First-principles data

Formula  Space group  System  Theory  Remark  Result
Au2InSb  Pm  -  r²SCAN  -  bulk modulus 79 GPa
L21 HfCu<sub>2</sub>Al  -  -  PET-OMat-S (machine-learned potential)  without LO-TO splitting  top optical phonon 250 cm-1
CaRu<sub>2</sub>Zn<sub>2</sub>B  #123  Co<sub>Ru</sub>, 1/8 substitution  r²SCAN  -  density of states within about 0.4 eV of the Fermi level 0.589 states/eV per atom
Ba3AuIn2  C2/c  -  r²SCAN  -  plasma frequency 1.72 eV; rms Fermi velocity 2.67 ×10⁵ m/s; resistivity times mean free path 47.6 ×10⁻¹⁶ Ω m²; lowest plasma frequency 1.21 eV; highest plasma frequency 2.25 eV; resistivity times mean free path along best axis 29.9 ×10⁻¹⁶ Ω m²
Bi<sub>2</sub>Sb<sub>4</sub>S<sub>4</sub>Te<sub>5</sub>  #8  sheet, layer number N = 1  PET-MAD-S 1.6+D3(BJ) (machine-learned potential)  -  cleavage energy 0.32 J/m2
cotunnite-type MnF<sub>2</sub>(001) surface  -  d<sub>slab</sub> = 6.9 Å  HSEsol  not the ground state  surface ionization energy 7.52 eV
C<sub>6</sub>H<sub>3</sub>ClF<sub>5</sub>N  #2  -  r²SCAN+rVV10  -  mean Bader basin volume (C) 8.2 Å³; mean Bader basin volume (H) 2.4 Å³; mean Bader basin volume (N) 12.7 Å³; mean Bader basin volume (Cl) 33.4 Å³; mean Bader basin volume (F) 15.7 Å³
Au<sub>2</sub>Ga<sub>2</sub>SeS<sub>3</sub>  #5  -  r²SCAN  -  energy above hull 100 meV/atom; cohesive energy 3.43 eV/atom; density 6.56 g/cm³; formation energy with spin-orbit coupling -0.428 eV/atom
V<sub>4</sub>AlSn  #65  -  r²SCAN  -  states at the Fermi level 0.82 per eV per atom
MgPdPt<sub>2</sub>B  #123  -  r²SCAN  -  reflectance (450 nm) 55 %; reflectance (550 nm) 60 %; reflectance (633 nm) 57 %; reflectance (650 nm) 56 %
MgPdAs  #139  -  GGA-PBEsol  -  shear modulus 31 GPa; Young's modulus 85 GPa
TiNb<sub>3</sub>(PO<sub>4</sub>)<sub>6</sub>  #1  -  r²SCAN+U  -  elastic constant (C44) 38.8 GPa; elastic constant (C55) 36.7 GPa; elastic constant (C66) 47.8 GPa; elastic constant (C14) 13.8 GPa; elastic constant (C15) 4.7 GPa; elastic constant (C16) 0.5 GPa